Calculated properties

Cu3InSn3Bi in Pmm2, no. 25, at 1.5 GPa; PBEsol; volume per atom: 21.4 Å³ per atom
Pt6GaGe in I-42m, no. 121; PBEsol; electronic density of states near the Fermi level (within about 0.2 eV): 0.543 states/eV per atom
Na4CrTi3S8 in R3m, no. 160; r2SCAN; E_hull: 12 meV per atom; E_coh: 4.35 eV per atom; density: 3.10 g/cm3
AlBNAs in R3m, no. 160; MS2; hole effective mass m_h* harmonically averaged over directions: 0.330 m_e
WTeO6, 2D sheet; r2SCAN; average distance from each atom to its closest neighbor: 1.837 Å; geometric thickness (center to center of the outermost atoms): 6.466 Å; cell length a: 3.741 Å; b-axis length: 3.751 Å; mean bond length between the Te site and its 5 nearest neighbours: 1.922 Å
MgAu2ZnGa in P3m1, no. 156; r2SCAN; interband imaginary permittivity ε″ at 0.5 eV: 7.5; interband imaginary permittivity ε″ at 0.75 eV: 13; interband imaginary permittivity ε″ at 1 eV: 11; interband imaginary permittivity ε″ at 1.25 eV: 16; interband imaginary permittivity ε″ at 1.5 eV: 23; interband imaginary permittivity ε″ at 2 eV: 25
LaAgOTe in P4/nmm, no. 129, O vacancy (VO); r2SCAN with HSE06 band edges (remark: further charges may be stable); no. of unpaired electrons for defect charge +2: 0.00; no. of unpaired electrons for defect charge +1: 1; no. of unpaired electrons for defect charge 0: 0.00
Fr2S2 in Immm; HSE06; calculated minimum vertical gap between the valence and conduction bands: 2.52 eV; calculated band gap with SOC: 2.31 eV; calculated SOC-corrected minimum direct gap: 2.52 eV
a-B2O3-SiO2 (molar ratio 46:54); r2SCAN+rVV10 (remark: a learned potential made the glass); density: 2.025 g/cm3; E-modulus: 34.070 GPa; average cation coordination number: 3.368; mean bond length: 1.478 Å; formation energy per atom (E_form): -2.697 eV per atom
LaZrPd4Al2 in P-6m2, no. 187; r2SCAN; volume-specific absorption cross-section σ_abs/V of a small sphere in H₂O (400–700 nm): 17 μm²/μm³; volume-specific absorption cross-section σ_abs/V of a small sphere in H₂O (700–1350 nm): 8.9 μm²/μm³
RbFe2S3 in Cmcm, no. 63; r2SCAN and HSE06; vibrational frequency with the highest IR intensity: 326 cm^-1; maximum IR mode intensity: 506 km/mol; ΣI_IR: 921 km/mol; maximum polar LO phonon wavenumber: 415 cm^-1
YScPdAg in Amm2, no. 38; HSE06; electronic density of states near the Fermi level (within about 0.2 eV): 0.547 states/eV per atom; average Fermi velocity: 4.605 10⁵ m/s
Ca5As4 in Cmce, no. 64; r2SCAN+rVV10; bulk elastic modulus: 52 GPa
CdNbPd2 in P4/mmm, no. 123; HSE06; bulk elastic modulus: 155 GPa
Ba12GaSi3S20 in Pm, no. 6; r2SCAN+rVV10; elastic stiffness C46: -0.1 GPa
nickel antimonide (10-10)/indium arsenide (110); r2SCAN+rVV10 (remark: this method failed a lab check: work of separation); interfacial work of separation: 0.716 J/m^2